Simulation summary

G0W0+BSE gives hexagonal CaPtO$_3$ (P6$_3$22) an energy of the lowest bright exciton of 3.743 eV.
r2SCAN predicts that triclinic MnAu$_8$Ga$_2$ (P$\bar{1}$) has a site moments (Mn) of 4.35 μB.
r2SCAN gives Sc5Rh6Al (Immm) a plasma frequency of 3.37 eV, a rms Fermi velocity of 5.56 ×10⁵ m/s, a resistivity times mean free path of 25.5 ×10⁻¹⁶ Ω m², a lowest plasma frequency of 3.23 eV, a highest plasma frequency of 3.58 eV and a resistivity times mean free path along best axis of 22.9 ×10⁻¹⁶ Ω m².
r2SCAN+rVV10 and r2SCAN predicts that Sr5In2P6 (Pbam) has a mean longitudinal polar phonon of 31 meV.
r2SCAN with spin–orbit coupling predicts that monoclinic In$_2$GeSe$_4$ (C2/m) (remark: The undoped crystal's own electrons and holes change the coefficient by 10 μV/K or more up to 10¹⁹ per cm³ at 600 K and up to 10²⁰ at 900 K, and the second set's often at heavier doping and lower temperature too. Those values, of which some even have their sign reversed, hang on the gap, and on giving electrons and holes the same relaxation time. r2SCAN usually makes a gap too narrow. HSE06 gives these bands a gap of 0.56 eV) has a undoped conductivity over relaxation time (best conducting, 300 K) of 0.020 ×10¹⁸ per Ω m s, a undoped conductivity over relaxation time (best conducting, 600 K) of 0.87 ×10¹⁸ per Ω m s, a undoped conductivity over relaxation time (best conducting, 900 K) of 3.8 ×10¹⁸ per Ω m s, a undoped conductivity over relaxation time (second, 300 K) of 0.013 ×10¹⁸ per Ω m s, a undoped conductivity over relaxation time (second, 600 K) of 0.65 ×10¹⁸ per Ω m s and a undoped conductivity over relaxation time (second, 900 K) of 3.2 ×10¹⁸ per Ω m s.
r2SCAN+rVV10 with HSE06 band edges gives a lithium interstitial (Li$_{i}$) in massicot (PbO) (under the most favorable growth conditions for the defect) a formation energy with Fermi level in mid gap of 0.93 eV.
r2SCAN predicts that tetragonal Ti$_5$Au$_2$Al (I4/mmm) has a volume of 16.8 Å³/atom.
r2SCAN+rVV10 predicts that Pb3Bi2Se6 (R-3m) has an electron mass (in the ab plane) of 0.17 m_e and an electron mass (along c) of 0.98 m_e.